* K5Mn3F12 in P4/m: r2SCAN+U ρ 3.15 g/cm3, E_compound − E_competing phases 5 meV per atom
* monoclinic Zn2P2S6 in C2/m: optB86b-vdW volume per atom 19.8 Å^3/atom
* orthorhombic LaCoH5 (lanthanum cobalt hydride) in Immm, double counting: fixed, kelvin: 600: PBEsol+DMFT at 600 K with a fixed double counting, paramagnetic DMFT gap in the paramagnetic phase 0.0 eV, m*/m_band (DMFT) 1.7, γ_DMFT per f.u. 3.5 mJ/(mol K²), maximum persistent local magnetic moment along one axis in the paramagnetic state (DMFT) 0.3 μB, largest single-axis instantaneous local moment from dynamical mean-field theory 1.32 μB
* tetragonal Zr-Ta-Al compound ZrTaAl2 in P4/mmm: PET-OMAD-S (machine-learned potential) volume per atom 17.4 Å^3/atom
* trigonal NaSn2Sb2 (sodium tin antimonide) in P-3m1: DFT-r2SCAN ρ 5.26 g/cm3, cohesion energy 2.67 eV atom⁻¹, total DOS at the Fermi energy 0.27 per eV per atom
* rhombohedral Ba2BiI (barium bismuth iodide) in R-3m: r2SCAN+rVV10 volume per atom 46.1 Å^3/atom
* 2H-SiC, ε_[0001] = -2.4%, uniaxial: DFT-PBEsol softest optical mode frequency at q = 0 (negative if unstable) 251.9 cm-1, orientation-averaged phonon thermal conductivity at room temperature 563.3 W m⁻¹ K⁻¹, phonon thermal conductivity κ_ph in the plane normal to c at room temperature 586.8 W m⁻¹ K⁻¹, lattice thermal conductivity parallel to c (300 K) 516.2 W m⁻¹ K⁻¹, directionally averaged lattice thermal conductivity at room temperature without isotope scattering 641.7 W m⁻¹ K⁻¹ [experiment: unstrained SiC (6H, P63mc): thermal conductivity = 273 W/(m K) (single crystal, along c, 300 K, semi-insulating); unstrained SiC (phase not stated): thermal conductivity = 5 W/(cm K) (approximate); unstrained SiC (α, P63mc): thermal conductivity = 490 W/(m K) (in the basal plane)]
* layered LiFeO2 in R-3m: DFT-HSE06 site magnetic moment (max.) 4.04 μB, magnetic polarization J 1.60 T, energy by which FM order is favored over the best competing order 23 meV per magnetic atom [experiment: LiFeO2 (tetragonal, I41/amd): ordered moment = 4.5 μB (for Fe, 77 K)]